Formula  Space group  Functional  Remark  Result
SiC  P3m1  WC  -  cell volume 105.2 Å³; number of atoms in the cell 10
2H-WS2  P63/mmc  GFN1-xTB (tight binding)  doubtful: it relaxed to a cell whose proportions differ from the given one's by over 8%  cell volume (6 atoms) 102.5 Å³; volume per atom 17.08 Å³
VOsB4  Pmma  r²SCAN  -  cell volume 104.9 Å³; number of atoms in the cell 12
Nb2MoWSe8  Pmm2  optB88-vdW  -  cell volume 264.2 Å³; number of formula units Z 1
FeI3  P-31m  r2SCAN+rVV10  -  cell volume 277.7 Å³; number of atoms in the cell 8
ScCu2InO4  P-3m1  r²SCAN  -  cell volume (8 atoms) 105.5 Å³; volume per atom 13.18 Å³
D023 ZrAl3  -  MS2  -  cell volume (16 atoms) 274.9 Å³; volume per atom 17.18 Å³
La3Cu4Al4  I-43m  SevenNet-l3i5 (machine-learned potential)  -  cell volume (Z = 2) 453.6 Å³
ScV3FeO8  Cmc21  PBE+U  -  cell volume 599.6 Å³; number of formula units Z 4; volume per atom 11.53 Å³
Ba2GePoO6  Fm-3m  HSE  -  cell volume (Z = 4) 565.6 Å³
Mg7Sn  P-6m2  GGA-PBEsol  -  cell volume 179.8 Å³; number of formula units Z 1
InBAl2Sb2As2  Pmm2  MACE-MPA-0 (machine-learned potential)  -  cell volume 199.4 Å³; number of atoms in the cell 8; volume per atom 24.93 Å³
MgAl3GeN5  R3m  r²SCAN  -  cell volume (hexagonal axes) 415.5 Å³; number of atoms in the cell 30
CrCo  P-6m2  MACE-MPA-0 (machine-learned potential)  -  cell volume 21.48 Å³; number of atoms in the cell 2; volume per atom 10.74 Å³
Tl3TaSe4  I-43m  r²SCAN  -  cell volume (16 atoms) 507.2 Å³
KYS2  R3m  BLYP  -  cell volume (hexagonal axes) 331.3 Å³; number of formula units Z 3
Co10NiPtAl4  Imm2  SevenNet-0 (machine-learned potential)  -  cell volume (Z = 2) 371.6 Å³
Hf3TiPoTe  P4mm  r2SCAN+D4  -  cell volume 148.9 Å³; number of atoms in the cell 6
orthorhombic MgSiN2  Pna21  SevenNet-l3i5 (machine-learned potential)  -  cell volume 173.7 Å³; number of atoms in the cell 16; volume per atom 10.85 Å³
Sr2Al2C2O  R-3m  r²SCAN  -  cell volume (hexagonal axes, 21 atoms) 314.2 Å³
WMg6  Fm-3m  OFR2  -  cell volume 598.0 Å³; number of atoms in the cell 28; volume per atom 21.36 Å³
ReMoPSb3  Cm  GGA-PBEsol  -  cell volume (Z = 2) 227.6 Å³
Ba2Ca3C3P2  Pnma  r²SCAN  -  cell volume (40 atoms) 903.2 Å³
La2Hf2O7  C2/m  r²SCAN  -  cell volume 394.8 Å³; number of formula units Z 2